Simulation summary

europium(II) metaborate (Fdd2, No. 43) was studied in r2SCAN, where its unit cell volume equals 700.6 Å³, its number of formula units Z equals 8 and its volume per atom equals 12.51 Å³.

Within r2SCAN, BiSc2O2 (I4/mmm, No. 139) is found to have a cell volume V (10 atoms) of 171.2 Å³.

Zn4STe3 (R3m, No. 160) was studied in HSEsol, where its unit cell volume (hexagonal axes) equals 617.0 Å³, its number of formula units Z equals 3 and its volume per atom equals 25.71 Å³.

Within vdW-DF3-opt2, Nb2TiSiC4 (P3m1, No. 156) is found to have a cell volume (Z = 1) of 103.2 Å³ and a volume per atom of 12.90 Å³.

Within PET-OMAD-S (machine-learned potential), chalcopyrite silver aluminum disulfide is found to have a conventional cell volume of 331.0 Å³ and a number of atoms in the cell of 16.

Sr2Zn (I4/mmm, No. 139) was studied in r2SCAN, where its volume of the unit cell (Z = 2) equals 224.0 Å³.

Ba2SrSi (Pnma, No. 62) was studied in r2SCAN, where its unit cell volume equals 705.1 Å³, its number of formula units Z equals 4 and its volume per atom equals 44.07 Å³.

KBrCl2 (P63/mmc, No. 194) was studied in r2SCAN, where its unit cell volume equals 321.5 Å³ and its number of atoms in the cell equals 8.

V2MoSe6 (P-6m2, No. 187) was studied in r2SCAN+rVV10, where its unit cell volume (9 atoms) equals 191.3 Å³ and its volume per atom equals 21.25 Å³.

Within HSE06, cadmium metasilicate (Pm-3m, No. 221) is found to have a unit cell volume of 45.62 Å³ and a number of formula units Z of 1.

ScGa (Pm-3m, No. 221) was studied in r2SCAN+rVV10, where its volume of the unit cell equals 36.84 Å³ and its number of formula units Z equals 1.

Within r2SCAN+rVV10, BaPbRhGe2 (I4mm, No. 107) is found to have a unit cell volume of 234.5 Å³, a number of atoms in the cell of 10 and a volume per atom of 23.45 Å³.

Be2ZnSSe2 (Cmc21) was studied in PET-MAD-S 1.6 (machine-learned potential), where its cell volume V (Z = 4) equals 429.1 Å³.

Within PBEsol, magnesium difluoride (Pa-3, No. 205) is found to have a unit cell volume of 120.6 Å³ and a number of atoms in the cell of 12.

Within r2SCAN+rVV10, AcO (P-3m1, No. 164) is found to have a volume of the conventional unit cell of 381.6 Å³ and a number of formula units Z of 8.

Within r2SCAN+rVV10, Rb2C6H (P-3m1, No. 164) is found to have a volume of the unit cell (Z = 2) of 284.8 Å³.

Within PBEsol, AgNbS3 (R3c, No. 161) is found to have a unit cell volume (hexagonal axes) of 588.7 Å³ and a number of formula units Z of 6.

Within SevenNet-l3i5 (machine-learned potential), Co3Al4 (I4/mmm, No. 139) is found to have a unit-cell volume of 174.4 Å³ and a number of atoms in the cell of 14.

Within HISS, LaGdY2Bi2 (C2/m, No. 12) is found to have a unit cell volume (Z = 2) of 366.4 Å³.

Al3BN2P2 (Cm, No. 8) was studied in SG4, where its unit cell volume (16 atoms) equals 206.8 Å³.

Within CHGNet 0.3.0 (machine-learned potential), Al2PAs (P3m1) is found to have a cell volume of 263.9 Å³, a number of atoms in the cell of 12 and a volume per atom of 21.99 Å³.

MoIr (R-3m) was studied in PBEsol, where its unit cell volume (hexagonal axes) equals 87.69 Å³ and its number of formula units Z equals 3.

Pb2Sn8Se5Te5 (Cm, No. 8) was studied in PBEsol, where its conventional cell volume equals 1166 Å³, its number of formula units Z equals 2 and its volume per atom equals 29.16 Å³.

Within r2SCAN, NaGaF4 (Pbcn, No. 60) is found to have a conventional cell volume (24 atoms) of 293.8 Å³ and a volume per atom of 12.24 Å³.

TiAl3C3 (P63/mmc) was studied in PET-OMAD-S (machine-learned potential), where its volume of the unit cell equals 152.3 Å³ and its number of formula units Z equals 2.

Within EAM (force field), Fe (I4/mmm) (remark: doubtful) is found to have a cell volume V of 23.44 Å³, a number of atoms in the cell of 2 and a volume per atom of 11.72 Å³.

Within PBEsol, In2Al2P3Sb (R3m, No. 160) is found to have a conventional cell volume (hexagonal axes) of 598.1 Å³, a number of formula units Z of 3 and a volume per atom of 24.92 Å³.

TaFeSi (Pnma, No. 62) was studied in r2SCAN+rVV10, where its unit cell volume (12 atoms) equals 162.4 Å³ and its volume per atom equals 13.53 Å³.

Ta4Ti2SnPb (C2) was studied in r2SCAN, where its volume of the conventional unit cell (Z = 4) equals 596.2 Å³.

BC2N (P2221) was studied in r2SCAN+D4, where its cell volume (Z = 2) equals 46.64 Å³ and its volume per atom equals 5.830 Å³.

Within r2SCAN, copper disulphide (Pa-3, No. 205) is found to have a unit-cell volume (Z = 4) of 193.6 Å³.

Within r2SCAN, PbHgF4 (Fddd) is found to have a unit cell volume of 754.1 Å³ and a number of formula units Z of 8.